DFT results

According to HSE06, rhombohedral HfCr2CaO6 (#146) has a sizes of the largest moments within atomic spheres (Cr) of 2.46 μB.
According to r2SCAN, cubic NiMgSrH4 (#198) has a bulk over shear modulus of 1.59, a longitudinal sound speed of 5.18 km/s, a transverse sound speed of 3.03 km/s, a mean sound speed of 3.36 km/s, a Debye temperature of 442 K and a minimum lattice thermal conductivity of 1.2 W/(m K).
According to r2SCAN, hexagonal GaNiHf (#190) has a plasma frequency of 2.24 eV, a rms Fermi velocity of 3.03 ×10⁵ m/s, a resistivity times mean free path of 33.2 ×10⁻¹⁶ Ω m², a lowest plasma frequency of 0.87 eV, a highest plasma frequency of 3.67 eV and a resistivity times mean free path along best axis of 13.1 ×10⁻¹⁶ Ω m².
At the r2SCAN+U+rVV10 level, triclinic Fe2PbKI8 (#1) shows a formation energy of -0.6 eV per atom.
At the r2SCAN+rVV10 level, glassy AsSbTe (atomic ratio As:Sb:Te = 13:32:55) (remark: a learned potential made the glass) shows a density of 5.77 g/cm³.
According to r2SCAN, monoclinic IrBa3O6 (#12) has a hole mass (along b) of 2.4 m_e, a hole mass (at 27° from the normal to the bc plane) of 6.2 m_e and a hole mass (at 27° from c) of 7.3 m_e.
At the r2SCAN level, orthorhombic NaLaPbSeTe2 (#63) shows an electron effective mass of 0.42 electron masses.
At the r2SCAN+U shifted to the HSE06 gap level, Ni2SiO4 spinel shows a refractive index at long wavelengths of 1.89, an electronic permittivity of 3.59, a refractive index at 589 nm of 1.92, a Abbe number of 44, an onset of direct absorption at 1 per μm of 5.32 eV and a computed onset above band gap of 0.39 eV. In experiments on Ni2SiO4 (orthorhombic, Pnma), the refractive index is 2.019 (at 589 nm, greatest principal value).
According to r2SCAN with HSE06 band edges, interstitial Ag in AgMoO2(PO4) (P21/c) has a transition level above valence band (+1/0) of 2.53 eV and a transition level below conduction band (+1/0) of 0.83 eV.
According to r2SCAN+rVV10, tetragonal Y2Ge2O7(001) with a trirutile ZnSb2O6(100) overlayer has a shortest distance across of 1.89 Å.
At the r2SCAN+rVV10 level, orthorhombic InAs (#55) (temperature: 300, grain: 50) shows a lattice thermal conductivity in its best direction at 300 K by the Boltzmann equation in r2SCAN of 11.79 W/(m K), a mean lattice thermal conductivity with one isotope of each element at 300 K by the Boltzmann equation in r2SCAN of 9.15 W/(m K), a share of the heat-carrying phonons' scattering that is by four-phonon collisions at 300 K by the Boltzmann equation in r2SCAN of 18.1 %, a free path beyond which half of the heat is carried at 300 K by the Boltzmann equation in r2SCAN of 147.2 nm, a lattice thermal conductivity along a at 300 K by the Boltzmann equation in r2SCAN of 7.45 W/(m K) and a lattice thermal conductivity along b at 300 K by the Boltzmann equation in r2SCAN of 8.19 W/(m K). Experiment gives InAs (zincblende, F-43m) a thermal conductivity of 0.27 W/(cm K).
At the MACE-MPA-0+D3(BJ) (machine-learned potential) level, rhombohedral AlInO3 (#161) shows a bulk modulus of 173 GPa.